ZrFeIrAl (F-43m), T/K = 300
functional: r²SCAN
frequency below which heat is carried in 100 nm grains (50%): 99 cm-1
frequency below which heat is carried in 100 nm grains (90%): 250 cm-1

Sr3NiPtO6 (R-3c), at 300 K
functional: r2SCAN+U
frequency below which heat is carried in 100 nm grains (50%): 71 cm-1
frequency below which heat is carried in 100 nm grains (90%): 218 cm-1

TlPt2S3 (P-3m1), at 300 K
functional: r²SCAN
frequency below which heat is carried in 100 nm grains (50%): 71 cm-1
frequency below which heat is carried in 100 nm grains (90%): 169 cm-1

Gd2GeO5 (Pnma), T/K = 600
functional: r²SCAN
frequency below which heat is carried in 100 nm grains (50%): 61 cm-1
frequency below which heat is carried in 100 nm grains (90%): 230 cm-1

alpha-HoSF, T/K = 600
functional: r²SCAN
frequency below which heat is carried in 100 nm grains (50%): 78 cm-1
frequency below which heat is carried in 100 nm grains (90%): 256 cm-1

ν-dysprosium borate, T/K = 300
functional: r²SCAN
frequency below which heat is carried in 100 nm grains (50%): 68 cm-1
frequency below which heat is carried in 100 nm grains (90%): 218 cm-1

palladium diphosphide (C2/c), T/K = 300
functional: r²SCAN
frequency below which heat is carried in 100 nm grains (50%): 109 cm-1
frequency below which heat is carried in 100 nm grains (90%): 203 cm-1

GaAl(BO3)2 (R-3), T/K = 600
functional: r²SCAN
frequency below which heat is carried in 100 nm grains (50%): 156 cm-1
frequency below which heat is carried in 100 nm grains (90%): 414 cm-1